First-principles data

Crystal	Space group	Case	Functional	Remark	Surface energy γ [J/m2]
BiSbO3	No. 33	(001) surface	r2SCAN	may be polar	0.3
HgGa4As4Se	No. 160	(0001) surface	r²SCAN+rVV10	may be polar	0.8